Calculated properties

## Ba5Sc6O14 (space group Cmc21)
r²SCAN results
total magnetic moment per atom: 0.0 Bohr magnetons per atom

## PbUBr6 (space group C2/c)
r2SCAN+rVV10 results
density-of-states mass of conduction electrons: 15 m_0
Nc at 300 K: 1.4e+21 per cm³
E(next same-spin CB) − E(lowest CB): 0.00 eV
energy separation to the opposite-spin conduction band minimum: 0.86 eV
hole density-of-states effective mass: 16 m_0
effective density of states at the valence band edge at 300 K: 1.6e+21 per cm³